At the r²SCAN+rVV10 level, Rb3Pm2ErS6 (C2/m) shows an electron mass parallel to the b-axis of 0.50 m₀, a m$_{e}$*[100] of 0.51 m₀ and a conduction-band effective mass normal to the (001) plane of 0.69 m₀. At the HSE06 level, PbAlO(AsO$_{4}$) (C2/c) shows a theoretical VBM–CBM gap of 4.55 eV. According to r²SCAN+rVV10, Co(0001) on Si3N4(0001) (α-silicon nitride structure) has an interfacial separation of 1.55 angstrom. At the r²SCAN+U level, SrCaV(PO$_{4}$)$_{2}$ (P$\bar{1}$) shows an energy above hull (E$_{hull}$) of 29 meV per atom and a D$_{calc}$ of 3.70 g cm⁻³. At the r2SCAN level, a Ge–O defect pair (Ge$_{La}$–O$_{i}$) in A-type La$_{2}$O$_{3}$ (remark: the host may rearrange around Ge_La–O_i(-3)) shows a pair binding energy for Ge$_{La}^{-}$ + O$_{i}^{2-}$ → (Ge$_{La}$-O$_{i}$)$^{3-}$ (> 0 is attractive) of 0.40 eV. According to r2SCAN, ScNiPtGa (P$\bar{6}$m2) has a minimum Ni–Ga interatomic distance of 2.48 angstrom, a minimum Pt–Ga interatomic distance of 2.54 angstrom, a minimum Sc–Ni interatomic distance of 2.75 angstrom and a minimum Sc–Pt interatomic distance of 2.76 angstrom. At the PBEsol+DMFT level, a neutral Ca vacancy in CaMg2MnSe4 (Fmmm) (32-atom cell) shows a largest long-lived d-shell local moment in the paramagnetic state of 4.773 Bohr magnetons and a max. d-shell μ$_{inst}$ of 4.796 Bohr magnetons. According to a hydrogen-like model (on r²SCAN+rVV10's band mass), a Bi atom occupying a Mg lattice site (BiMg) in NiAs-type MgTe (P6$_{3}$/mmc) (remark: a hydrogen-like estimate) has a defect donor level below the conduction band edge of 0.01 eV and a depth of the defect's deepest level from the nearer band edge of 0.01 eV. At the r²SCAN+rVV10 level, Tl$_{2}$USbTe$_{4}$ (P2/m) shows a net spin moment of 0.00 μB per atom. At the PBEsol level, Ti$_{3}$Ni$_{4}$Ge$_{2}$Si$_{2}$ (Immm) shows a density of states N(E) averaged over approximately E$_{F}$ ± 0.4 eV of 0.559 states/eV per atom. At the r²SCAN+rVV10 level, TiSbTe (Immm) shows a theoretical VBM–CBM gap of 0.00 eV. According to r²SCAN+rVV10, a (2 0 $\bar{3}$)-oriented Sc$_{5}$O$_{7}$ surface (C2/m) has a γ$_{surf}$ of 1.30 J/m^2. According to r2SCAN, Ba$_{2}$Ga$_{3}$Si$_{2}$ (C2/m) has a small-sphere absorption in water over the 400–700 nm range of 12 μm²/μm³ and a small-sphere absorption in water over the 700–1350 nm range of 5.0 μm²/μm³. According to r2SCAN, the 193Ir Mössbauer spectrum of Rh3IrZn4 (P4/mmm) has an Ir isomer shift relative to Ir metal of -1.10 mm/s. According to r2SCAN, Zr$_{3}$Ta$_{3}$N (Fd$\bar{3}$m) has a reflectivity for light of wavelength 450 nm of 56 %, a reflectivity for light of wavelength 550 nm of 53 %, a reflectivity for light of wavelength 633 nm of 56 % and a reflectivity for light of wavelength 650 nm of 57 %. At the r2SCAN level, CoPd$_{3}$Ge$_{4}$ (Pm) shows a d ln M/d ln V of 5.88 and a bulk modulus under hydrostatic loading of 131 GPa. According to r2SCAN, MnAu$_{2}$Zn (Fm$\bar{3}$m) has a shear modulus of 24.9 GPa, a Young's modulus of 70.1 GPa, a Poisson's ratio of 0.41, a D$_{calc}$ of 13.3 g cm⁻³, a bulk modulus under hydrostatic loading of 126 GPa and a universal anisotropy index (5G_V/G$_{R}$ + K$_{V}$/K$_{R}$ − 6) of 9.8. According to HSE06, CaOF (C2/m) has a theoretical VBM–CBM gap of 5.67 eV. At the r²SCAN+rVV10 level, Ba2PtBi3 (Fmmm) shows a bismuth 6p occupation number per atom of 3.8 and a barycentre of the filled part of the Bi 6p band referenced to the Fermi energy of -2.34 eV. According to r2SCAN, Chevrel phase CeMo$_{6}$S$_{8}$ (T = 300 K) has a 50% quantile of the κ$_{L}$-weighted phonon frequency distribution for a 100 nm grain size of 70 1/cm and a 90% quantile of the κ$_{L}$-weighted phonon frequency distribution for a 100 nm grain size of 174 1/cm. According to r²SCAN+rVV10, anti-Ruddlesden-Popper Ca$_{4}$Sb$_{2}$O has a mean on-site force constant Φ$_{ii}$ of Ca of 84 N/m, a mean on-site force constant Φ$_{ii}$ of Sb of 85 N/m and a mean on-site force constant Φ$_{ii}$ of O of 102 N/m. At the r2SCAN level, CaYIn$_{2}$ (Fm$\bar{3}$m) shows a small-sphere absorption in water over the 400–700 nm range of 14 μm²/μm³ and a small-sphere absorption in water over the 700–1350 nm range of 6.8 μm²/μm³. At the r2SCAN level, TlAgSeO$_{4}$ (I$\bar{4}$) shows a principal component of the electric field gradient at the oxygen site of 17.0 ×10²¹ V/m², an EFG asymmetry parameter η at the O site of 0.19, an absolute value of the nuclear quadrupole coupling constant of oxygen of 10.6 MHz and an O NQR frequency ν$_{NQR}$ (highest line) of 3.14 MHz. According to r2SCAN, ZrGa2-type TiAl$_{2}$ ([001], [010] shear strain component = +6.75%) has a spectral reflectance at 589 nm of 55.90 %, an index of refraction at 589 nm of 3.263, an extinction coefficient k at 589 nm of 3.380, an index of refraction at 193 nm of 1.449 and an extinction coefficient k at 193 nm of 3.104. At the r2SCAN level, ScCu$_{4}$Al (F$\bar{4}$3m) shows an unscreened free-carrier plasma energy ħω_p of 1.86 eV, a lowest plasmon energy ħω_pl of 14.13 eV, a threshold photon energy ħω_ib for interband absorption of 0.45 eV, a LSPR quality factor −ε′/ε″ (λ = 633 nm) of 0.85, a fraction of incident sunlight absorbed by an opaque specimen of 31 % and a visible transmittance T$_{vis}$ at a film thickness of 10 nm of 20 %. At the SOGGA level, CaCu$_{4}$P$_{2}$ (P4$_{2}$/mnm) shows a density of states N(E) averaged over approximately E$_{F}$ ± 0.4 eV of 0.214 states/eV per atom. According to r²SCAN+rVV10, ordered YTe$_{0.8}$S$_{0.2}$ (I4/mmm) has a real dielectric function ε$_{1}$(633 nm) of 0.00 and an imaginary relative permittivity (2nk) at 633 nm of 6.8. According to r2SCAN, Ti2ReIr (P4/mmm) has a bulk modulus B$_{0}$ of 246 GPa. At the r2SCAN level, Ca$_{4}$PtO$_{6}$ (R$\bar{3}$c) shows a maximum phonon frequency of 647 1/cm, a highest LO phonon frequency at Γ of 647 1/cm, a first moment of the normalized phonon density of states of 316 1/cm, a Debye temperature from the mean phonon frequency of 605 K, a maximum phonon gap of 34 1/cm and a phonon zero-point energy E$_{ZP}$ of 58.7 meV per atom. At the r²SCAN+U level, AgCuF4 (C2/c) shows a site-resolved magnetic moment (Ag) of 0.56 Bohr magnetons and a site-resolved magnetic moment (Cu) of -0.76 Bohr magnetons. According to r²SCAN+rVV10, SnP$_{2}$Se$_{6}$ (R3) has an energy above hull (E$_{hull}$) of 0.0 meV per atom, an atomization energy per atom of 3.21 eV per atom, a D$_{calc}$ of 4.64 g cm⁻³ and an E$_{form}$ (SOC) of -0.233 eV per atom. According to r²SCAN+rVV10, PbCd$_{4}$Te$_{5}$ (Imm2) has a lead 6s occupation number per atom of 2.0, a barycentre of the filled part of the Pb 6s band referenced to the valence band edge E$_{v}$ of -7.52 eV, a lead 6p occupation number per atom of 1.8, a cadmium 4d occupation number per atom of 10, a barycentre of the filled part of the Cd 4d band referenced to the valence band edge E$_{v}$ of -8.53 eV and a tellurium 5s occupation number per atom of 1.9.